Computed values

| Compound | Symmetry | Theory | Remark | Result |
|---|---|---|---|---|
| Mg4CuS5 | Immm | DFT-r2SCAN | - | unit cell volume 339.6 Å³; number of atoms in the cell 20 |
| palladium monogermanide (PdGe) | Cmcm | LAK | - | unit cell volume 143.8 Å³; number of formula units Z 4 |
| GaAgZr2 | Pmm2 | PET-MAD-S 1.6 (machine-learned potential) | doubtful | cell volume 77.36 Å³; number of atoms in the cell 4 |
| copper antimony ditelluride (CuSbTe2) | R3m | DFT-PBE | - | cell volume V (hexagonal axes, Z = 3) 391.1 Å³ |
| NiMnSc2O6 | P2_1/c | MACE-MPA-0 (machine-learned potential) | - | conventional cell volume (20 atoms) 206.7 Å³ |
| WVSi2 | Pmmm | PET-MAD-S 1.6 (machine-learned potential) | - | cell volume V 53.49 Å³; number of atoms in the cell 4 |
| Ni12V2Si7 | P-3 | DFT-r2SCAN | - | unit cell volume (Z = 1) 244.9 Å³ |
| CaCd2NpO6 | R3 | r²SCAN+U | - | unit cell volume (hexagonal axes) 424.2 Å³; number of formula units Z 3 |
| Ba3Sb2Si2 | Immm | DFT-r2SCAN | - | volume of the unit cell 484.3 Å³; number of formula units Z 2 |
| V2ThSrO8 | I-4 | r²SCAN+U | - | cell volume 316.6 Å³; number of formula units Z 2; volume per atom 13.19 Å³ |
| Al8P5As3 | Pm | SOGGA11 | - | unit cell volume 339.9 Å³; number of atoms in the cell 16 |
| V2ZrCaO8 | I-4m2 | SevenNet-l3i5 (machine-learned potential) | - | cell volume V 315.8 Å³; number of atoms in the cell 24 |